Computed values

HSE06 on a learned potential's paths gives vacancy-mediated O self-diffusion in pyrochlore Mn2Sc2O7 (ion charge: -2, path: the easiest) a migration barrier of 0.76 eV.